{"formula": "BiP2O7", "sg": "P21", "xc": "r²SCAN", "resistivity times mean free path along worst axis [×10⁻¹⁶ Ω m²]": 480}